DFT results

Compound & Space group & Method & Width of the hyperbolic region [eV] & Average interband ε₂ between 800 and 2500 nm \\
\hline
BaAsF & C2/m & r²SCAN+rVV10 & 0.31 & 5.0 \\
orthorhombic ScAu$_{3}$ & Pmmn & r2SCAN & 0.00 & 31 \\
Sr2Pd3Sb & R-3m & r2SCAN & 0.00 & 33 \\
tetragonal LaNi$_{2}$GaSb & P4/nmm & r2SCAN & 0.00 & 30 \\
Pd2AuGa4 & C2/m & r2SCAN & 0.00 & 32 \\
hexagonal BaMo$_{3}$Se$_{3}$ & P6$_{3}$/m & r2SCAN & 0.41 & 3.4 \\
MgPt2Si & Cmcm & r2SCAN & 0.00 & 25 \\
tetragonal SrAgGa$_{6}$ & P4/mmm & r2SCAN & 0.00 & 36 \\